According to r2SCAN, RbNdTa2O7 (P4/mmm) has a 2p orbital population per O atom (occupied states) of 4.9 and a normalized first moment of the occupied O 2p projected density of states about the VBM of -2.46 eV.
At the r2SCAN level, H₆Na₂O₁₀STe (#9) shows an E_above_hull of 0.0 meV per atom, a crystal binding energy relative to isolated atoms of 3.85 eV per atom, a ρ of 2.91 g cm⁻³ and a formation enthalpy with spin-orbit coupling of -1.358 eV per atom.
According to r2SCAN+rVV10, CeCs₃Np₃S₈ (#166) has a μ_0M of 0.29 T and a spin polarisation at the Fermi level of 100 %.
At the r2SCAN level, OP₂Zr₆ (#12) shows a plasma energy ħω_p of 2.81 eV, a root mean square (RMS) electron velocity on the Fermi surface of 3.24 ×10⁵ m/s, a ρ_0 × λ of 21.6 ×10⁻¹⁶ Ω m², a lowest free-carrier plasma energy of 1.93 eV, a Drude plasma energy (maximum over directions) of 3.20 eV and a resistivity–mean free path product along the best axis of 17.2 ×10⁻¹⁶ Ω m².